Calculated properties

Compound  Symmetry  Method  Remark  Total magnetic moment [μB per formula unit]
monoclinic InSn₃As  Cc, #9  r2SCAN+rVV10  -  0.00
orthorhombic SiB₃  Cmmm, #65  r2SCAN  -  0.00
trigonal CoCu₃In₄  P3m1, #156  PBEsol  another spin order may be lower  1.20
tetragonal Cu₂MnCl₄  I4̄, #82  sX-LDA  other calculations of this phase find no net moment  5.00
VCu7P4  P-43m  r2SCAN  -  0.00
orthorhombic C₂N₂SeS₂  Pnma, #62  r2SCAN+rVV10  -  0.00
monoclinic Co₈Pt₃  C2/m, #12  r2SCAN  -  16.46
orthorhombic GdY₂Zn₆Al₆  Fmmm, #69  HISS  another spin order may be lower  7.14
monoclinic Sr₂CaTeO₆  P2₁/c, #14  r2SCAN  -  0.00
calcite-type FeCO₃  -  r2SCANh  in its own antiferromagnetic order  0.00
L10 NiFe  P4/mmm, #123  r2SCAN  -  3.44
tetragonal YCuSb₂  P4/nmm, #129  PBEsol  -  0.00
monoclinic Ta₂V₃C₄  C2/m, #12  r2SCAN  -  0.00
FeGeO3 clinopyroxene  C2/c  TASK  other calculations of this phase find no net moment  4.00
rhombohedral Ca₂Hf₂ON₃  R3̄m, #166  r2SCAN  -  0.00
Na2TiGeO5  P4/nmm  HSE06  -  0.00
rhombohedral VWMnCo₉  R3m, #160  r2SCAN  -  13.04
ErPtSb  P42/mmc  r2SCAN+SOC  another spin order may be lower  2.77
tetragonal CaRuAsF  P4/nmm, #129  r2SCAN  -  0.00
tetragonal NbAs  I4₁md, #109  PBE  -  0.00
ZnMnNCl  P3m1  r2SCAN+rVV10  -  0.00
Hf4Fe3Ir  P4/mmm  HSE12s  another spin order may be lower  7.28
orthorhombic ReCoB  Pnma, #62  r2SCAN  -  0.00
rhombohedral LiSmS₂  R3̄m, #166  r2SCAN+rVV10  4f moments left out  0.00